With DFT-r2SCAN, we obtain for CaYAu2In4 (space group Amm2) a unit-cell volume of 370.1 Å³ and a number of formula units Z of 2.
With LAK, we obtain for BiCaSrI (space group R3m) a unit-cell volume (hexagonal axes, 12 atoms) of 481.0 Å³.
With DFT (LDA), we obtain for In2AgPt3 (space group P4/mmm) a unit-cell volume of 97.63 Å³ and a number of atoms in the cell of 6.
With DFT-r2SCAN, we obtain for CuPtPdSc (space group F-43m) a unit-cell volume of 245.0 Å³, a number of formula units Z of 4 and a volume per atom of 15.31 Å³.
Calculations on cubic HfO2 (space group Fm-3m) with DFT-PBE yield a unit-cell volume of 132.4 Å³ and a number of formula units Z of 4.
Calculations on Ba2NBr (space group C2/m) with DFT-PBEsol yield a unit-cell volume (Z = 2) of 225.4 Å³.
Calculations on AlIn3As4 (space group Cm) with DFT-PBEsol yield a unit-cell volume of 428.3 Å³ and a number of atoms in the cell of 16.
With r²SCAN+rVV10, we obtain for SnScS2Br (space group Pnma) a unit-cell volume (Z = 4) of 502.6 Å³.
Calculations on fct PtFe with DFT-PBEsol yield a unit-cell volume of 26.96 Å³ and a number of atoms in the cell of 2.
Calculations on wurtzite BP (space group P63mc) with rVV10 yield a unit-cell volume (Z = 2) of 47.49 Å³ and a volume per atom of 11.87 Å³.
Calculations on pyrite IrS2 with MACE-MPA-0 (machine-learned potential) yield a unit-cell volume (12 atoms) of 187.3 Å³.
Calculations on FeMnAs4 (space group P2/m) with DFT-r2SCAN yield a unit-cell volume (6 atoms) of 99.60 Å³.
With PET-OMat-S (machine-learned potential), we obtain for CuAg3Zn2Zr2Se8 (space group C2) a unit-cell volume (Z = 2) of 833.2 Å³ and a volume per atom of 26.04 Å³.
With SevenNet-0 (machine-learned potential), we obtain for Ag2ZnPt (space group P-6m2) a unit-cell volume (Z = 1) of 65.94 Å³.
Calculations on Fe2NiB3 (space group R32) with PET-OMat-S (machine-learned potential) yield a unit-cell volume (hexagonal axes) of 150.3 Å³ and a number of formula units Z of 3.
With PET-MAD-S 1.6 (machine-learned potential), we obtain for SiO2 (space group I41/amd) a unit-cell volume of 102.1 Å³, a number of formula units Z of 4 and a volume per atom of 8.505 Å³.
With PET-OMat-S (machine-learned potential), we obtain for Ni6ZrHf (space group P-6m2) a unit-cell volume of 103.6 Å³, a number of formula units Z of 1 and a volume per atom of 12.95 Å³.
Calculations on Ga3AlCaO7 (space group P1) with SevenNet-0 (machine-learned potential) yield a unit-cell volume of 329.2 Å³ and a number of atoms in the cell of 24.
With DFT-r2SCAN, we obtain for Ra2NpAmO6 (space group Fm-3m) a unit-cell volume of 704.8 Å³ and a number of atoms in the cell of 40.
Calculations on AgZr3 (space group Pm-3m) with EAM (force field) yield a unit-cell volume of 87.69 Å³, a number of formula units Z of 1 and a volume per atom of 21.92 Å³.
Calculations on Si2CGe (space group P3m1) with PET-OMAD-S (machine-learned potential) yield a unit-cell volume (Z = 3) of 179.3 Å³.
With r²SCAN+rVV10, we obtain for Sb2O11S2 (space group R32) a unit-cell volume (hexagonal axes, Z = 3) of 548.5 Å³ and a volume per atom of 12.19 Å³.
With PET-OMat-S (machine-learned potential), we obtain for Ag2B (space group Pnnm) a unit-cell volume (Z = 2) of 94.25 Å³.
With DFT-r2SCAN, we obtain for AlInCu2TeSe3 (space group P1) a unit-cell volume of 195.4 Å³ and a number of formula units Z of 1.
With PET-MAD-S 1.6 (machine-learned potential), we obtain for NbTaC2 (space group P-6m2) a unit-cell volume of 52.34 Å³ and a number of formula units Z of 1.
With GFN1-xTB (tight binding), we obtain for GaB3N3P (space group Pmm2) a unit-cell volume (Z = 1) of 95.96 Å³.
With DFT-r2SCAN, we obtain for NbBaSr2O6 (space group C2/m) a unit-cell volume of 329.0 Å³ and a number of atoms in the cell of 20.
With MACE-MPA-0 (machine-learned potential), we obtain for Ti2PbSrO6 (space group P4mm) a unit-cell volume (10 atoms) of 126.2 Å³.
Calculations on GaTh (space group Pm-3m) with PET-OMat-S (machine-learned potential) yield a unit-cell volume of 51.01 Å³, a number of formula units Z of 1 and a volume per atom of 25.50 Å³.
Calculations on DyTlSe2 (space group R-3m) with HSE06+D3 yield a unit-cell volume (hexagonal axes, 12 atoms) of 328.4 Å³.
With r²SCAN+SOC, we obtain for RuAl (space group P2/m) a unit-cell volume (Z = 3) of 82.43 Å³.
With PET-MAD-S 1.6 (machine-learned potential), we obtain for NaClF6 (space group R-3) a unit-cell volume (hexagonal axes) of 299.5 Å³ and a number of atoms in the cell of 24.